r2SCAN+rVV10 run on SrZnSnSe4 in Ama2 finished: hole effective mass along a = 0.64 m0, m_h* (∥ c) = 1.1 m0, b-axis hole mass m_h,b = 2.6 m0
r2SCAN+rVV10 run on Ba2LaInTe5 in Cmc21 finished: b-axis hole mass m_h,b = 0.39 m0, hole effective mass along a = 1.9 m0, m_h* (∥ c) = 2.9 m0
r2SCAN+U run on TaVO4 in C2/m finished: m_h* (∥ c) = 9.2 m0, b-axis hole mass m_h,b = 21 m0, m_h* (⊥ bc plane) = 49 m0
r2SCAN+rVV10 run on KNa4SnSb3 in P21/c finished: b-axis hole mass m_h,b = 0.35 m0, hole effective mass m_h* at 17° from [100] = 1.3 m0, hole eff. mass (17° from ab-plane normal) = 2.5 m0
r2SCAN meta-GGA run on Ru2Ge3 in Pbcn finished: b-axis hole mass m_h,b = 0.15 m0, hole effective mass along a = 0.35 m0, m_h* (∥ c) = 0.52 m0
r2SCAN+rVV10 run on CoAt2 in I-42d finished: m_h* (ab plane) = 2.0 m0, m_h* (∥ c) = 3.4 m0
r2SCAN meta-GGA run on Na3Ce2NpN6 in C2/m finished: b-axis hole mass m_h,b = 1.4 m0, hole effective mass along a = 1.4 m0, hole effective mass perpendicular to the ab plane = 9.4 m0
r2SCAN+U run on Sr4Mn3O10 in Cmce finished: hole effective mass along a = 9.3 m0, m_h* (∥ c) = 28 m0
r2SCAN+rVV10 run on NdSmGeI2 in P3m1 finished: m_h* (ab plane) = 0.72 m0, m_h* (∥ c) = 7.6 m0
r2SCAN meta-GGA run on Ba2PtSnO6 in R-3m finished: m_h* (ab plane) = 4.0 m0, m_h* (∥ c) = 4.0 m0
r2SCAN+rVV10 run on ErAgP2Se6 in P-31c finished: m_h* (ab plane) = 1.8 m0, m_h* (∥ c) = 1.5 m0
r2SCAN+U+rVV10 run on CaCr2F12 in P-1 finished: effective hole mass along a direction tilted 20° from the normal to the b–c plane = 13 m0, hole effective mass along a direction 21° from [1−1−1] = 34 m0
r2SCAN meta-GGA run on AcWO4Br in C2/m finished: m_h* (∥ c) = 0.48 m0
r2SCAN+U run on Ca3Mo2O7 in Cc finished: m_h* (∥ c) = 2.2 m0, b-axis hole mass m_h,b = 3.2 m0
r2SCAN meta-GGA run on BaLa2(Te3O8)(TeO3)2 in C2/c finished: b-axis hole mass m_h,b = 1.8 m0, effective hole mass along a direction tilted 18° from the normal to the b–c plane = 2.1 m0, valence-band hole effective mass at an angle of 18° to c = 13 m0
r2SCAN+rVV10 run on Mg4Te3Se in R3m finished: m_h* (ab plane) = 0.91 m0, m_h* (∥ c) = 30 m0
r2SCAN meta-GGA run on YbYGe2O7 in C2 finished: hole effective mass along a direction 11° from [10−1] = 27 m0
r2SCAN+rVV10 run on Rb2B2Se7 in C2/c finished: valence-band hole effective mass at an angle of 6° to c = 1.3 m0, b-axis hole mass m_h,b = 2.1 m0, effective hole mass along a direction tilted 6° from the normal to the b–c plane = 12 m0
r2SCAN+U run on Cs2Li2FeO4 in P-1 finished: hole effective mass along a direction 5° from [01−1] = 12 m0, hole effective mass along a direction 24° from [011] = 37 m0
r2SCAN meta-GGA run on SrSc2Si3O10 in P21/m finished: hole effective mass along a = 4.0 m0, b-axis hole mass m_h,b = 7.1 m0, hole effective mass perpendicular to the ab plane = 14 m0
r2SCAN+rVV10 run on InSnBr3 in R-3 finished: m_h* (ab plane) = 4.1 m0, m_h* (∥ c) = 2.1 m0
r2SCAN+rVV10 run on KSmTe2 in R-3m finished: m_h* (ab plane) = 0.38 m0, m_h* (∥ c) = 2.1 m0
r2SCAN+rVV10 run on RbPb2NpBr8 in P2/m finished: hole effective mass along a direction 8° from [101] = 5.8 m0, hole effective mass along a direction 8° from [10−1] = 18 m0
r2SCAN meta-GGA run on CsRbGa2H8 in R-3m finished: m_h* (ab plane) = 3.3 m0, m_h* (∥ c) = 3.5 m0
r2SCAN meta-GGA run on LiBaInF6 in P-31c finished: m_h* (ab plane) = 12 m0, m_h* (∥ c) = 9.6 m0
r2SCAN+rVV10 run on Rb5OBrCl2 in Immm finished: hole effective mass along a = 0.44 m0
r2SCAN+rVV10 run on Ca4AsNTe in Cmcm finished: hole effective mass along a = 0.41 m0, m_h* (∥ c) = 0.41 m0, b-axis hole mass m_h,b = 0.83 m0
r2SCAN meta-GGA run on LaHoPdSe3 in P21/m finished: b-axis hole mass m_h,b = 0.38 m0, hole effective mass m_h* at 3° from [100] = 1.1 m0, hole eff. mass (3° from ab-plane normal) = 3.2 m0
r2SCAN+rVV10 run on ZrF4·3H2O in P21/c finished: hole effective mass along a direction 19° from [101] = 19 m0, b-axis hole mass m_h,b = 24 m0
r2SCAN+rVV10 run on (H3O)Ga(H5O2)F5·2H2O in Pc finished: valence-band hole effective mass at an angle of 2° to c = 3.4 m0, effective hole mass along a direction tilted 2° from the normal to the b–c plane = 16 m0, b-axis hole mass m_h,b = 29 m0
r2SCAN+rVV10 run on KSrLaCl6 in P-31c finished: m_h* (ab plane) = 14 m0, m_h* (∥ c) = 2.4 m0
r2SCAN+rVV10 run on ScSeAt in Pmmn finished: hole effective mass along a = 0.17 m0, b-axis hole mass m_h,b = 0.75 m0, m_h* (∥ c) = 1.0 m0